| Crystal | Space group | expt. | Method | Result |
|---|---|---|---|---|
| Bi2O2(SO3) | P1 | - | HSE06 | calculated bandgap 3.17 eV |
| trigonal Si3N4 (10-10)/cubic Si (110) interface | - | the interface of Si with Si3N4 (amorphous): valence band offset 2 eV (Si's edge is the higher, film, approximate), conduction band offset 2 eV (Si3N4's edge is the higher, film, approximate) | r2SCAN+rVV10 with HSE06 band edges | VBO (film relative to the substrate) -2.17 eV; CBO (film relative to the substrate) 2.86 eV |